DFT results

TaNi (space group P4/mmm) by PBEsol+DMFT -> Sommerfeld coefficient 5.028 mJ/(mol K²)
TiAlIr2Co4 (space group Pmm2) by PBEsol+DMFT -> Sommerfeld coefficient 48.160 mJ/(mol K²)
CoNiZnGe (space group F-43m) by PBEsol+DMFT -> Sommerfeld coefficient 13.044 mJ/(mol K²)
NbCo2 (space group Immm) by PBEsol+DMFT -> Sommerfeld coefficient 22.686 mJ/(mol K²) [expt.: NbCo2 (MgCu2 type, Fd-3m): Sommerfeld coefficient 18.9 mJ/(mol K²)]
CoPd4Al5 (space group P4/mmm) by PBEsol+DMFT -> Sommerfeld coefficient 15.53 mJ/(mol K²)
Mo2W7 (space group P-3m1) by PBEsol+DMFT -> Sommerfeld coefficient 10.512 mJ/(mol K²)
ZrCoAl5 (space group P4/mmm) by PBEsol+DMFT -> Sommerfeld coefficient 5.635 mJ/(mol K²)
AgNiP (space group P4/nmm), in the MgNiP lattice by PBEsol+DMFT -> Sommerfeld coefficient 5.331 mJ/(mol K²)